Compound, Method, Result
"cubic TiN(100) on rhombohedral KSmS2(0001), lattice match 2", r2SCAN+rVV10, shortest distance across 3.11 Å; interface dipole 0.619 eV
fcc Cu(111) on monoclinic CuNbO3(021), r2SCAN+rVV10, shortest distance across 1.98 Å; interface dipole 0.0880 eV
cubic YP(100) on hexagonal InN(10-10), r2SCAN+rVV10, shortest distance across 2.33 Å; interface dipole -0.540 eV
"Pm-3m MgPd(110) on Pca21 ZrO2(110), fit 2", r2SCAN+rVV10, shortest distance across 2.01 Å; interface dipole 1.29 eV
tetragonal Ta3B2(100) on tetragonal InGaAs2(100) [zincblende (110)], r2SCAN+rVV10, shortest distance across 2.11 Å; interface dipole -0.21 eV
tetragonal V8N(110) on perovskite KMgH3(110), r2SCAN+rVV10, shortest distance across 1.81 Å; interface dipole 1.16 eV
fcc Cu(110) on α-Li3N(10-10), r2SCAN+rVV10, shortest distance across 2.19 Å; interface dipole 3.06 eV
hexagonal AlN(11-20) on trigonal SiO2(10-10), r2SCAN+rVV10, shortest distance across 1.74 Å
cubic Ba3SnO(110) on cubic CdSe(110), r2SCAN+rVV10, shortest distance across 2.75 Å; interface dipole -3.04 eV
trigonal PtSe2(0001) on rhombohedral Sb2Te2Se(0001), r2SCAN+rVV10, shortest distance across 3.48 Å; interface dipole 0.26 eV
Pnma TiSi(001) on P-3m1 SnS2(0001), r2SCAN+rVV10, shortest distance across 2.17 Å; interface dipole -1.48 eV
tetragonal Pt3Ge(112) on tetragonal ZnGeAs2(110), r2SCAN+rVV10, shortest distance across 2.36 Å; interface dipole 0.435 eV
orthorhombic Pd3S(001) on cubic La2Hf2O7(110), r2SCAN+rVV10, shortest distance across 2.10 Å
α2-Ti3Al(10-10) on orthorhombic Al4CO4(010), r2SCAN+rVV10, shortest distance across 1.97 Å; interface dipole -0.515 eV
P42/mnm IrO2(110) on Amm2 BaTiO3(100), r2SCAN+rVV10, shortest distance across 1.91 Å; interface dipole 0.65 eV
rhombohedral Pt2Te3(0001) on trigonal Pr2O2Se(0001), r2SCAN+rVV10, shortest distance across 3.36 Å; interface dipole 0.39 eV
β-Zr2N2S(0001) on orthorhombic V2MoO8(010), r2SCAN+rVV10, shortest distance across 1.96 Å; interface dipole -1.13 eV
"Im-3m Fe(100) on F-43m AlSb(100), fit 2", r2SCAN+rVV10, shortest distance across 2.42 Å; interface dipole -0.952 eV
hexagonal AuSn(10-10) on X1-La2SiO5(010), r2SCAN+rVV10, shortest distance across 2.14 Å; interface dipole 1.25 eV
cubic PtAl(110) on orthorhombic SrZrO3(001), r2SCAN+rVV10, shortest distance across 1.74 Å; interface dipole 1.76 eV
P41212 Ti5Si4(101) on F-43m AgI(110), r2SCAN+rVV10, shortest distance across 2.54 Å; interface dipole -0.0533 eV
rutile IrO2(100) on TiO2(101) [I41/amd], r2SCAN+rVV10, shortest distance across 1.86 Å; interface dipole 0.60 eV
cubic Ir3Ge7(100) on stannite Cu2CdGeTe4(001), r2SCAN+rVV10, shortest distance across 2.36 Å; interface dipole 0.0754 eV
P21/c As2S3(010) on Pn-3m Cu2O(110), r2SCAN+rVV10, shortest distance across 2.13 Å; interface dipole -0.11 eV
fcc Co(110) on cubic PbSe(110), r2SCAN+rVV10, shortest distance across 2.42 Å
fcc Al(111) on ilmenite-type CaSnO3(0001), r2SCAN+rVV10, shortest distance across 1.96 Å; interface dipole 3.40 eV
monoclinic CuNbO3(110) on rhombohedral CuRhO2(10-14), r2SCAN+rVV10, shortest distance across 1.84 Å
cubic ScS(100) on orthorhombic BaTiO3(100), r2SCAN+rVV10, shortest distance across 2.10 Å; interface dipole -1.48 eV
Fm-3m Al(110) on Pmc21 ScAlN2(110) [wurtzite (10-10)], r2SCAN+rVV10, shortest distance across 1.91 Å; interface dipole 1.77 eV
cubic CoAl(100) on monoclinic ZrS3(001), r2SCAN+rVV10, shortest distance across 2.12 Å; interface dipole -0.52 eV
orthorhombic SrSn(010) on cubic GaAs(110), r2SCAN+rVV10, shortest distance across 3.08 Å; interface dipole -2.19 eV
cubic RuS2(100) on cubic ZnGa2O4(100), r2SCAN+rVV10, shortest distance across 2.06 Å; interface dipole -1.06 eV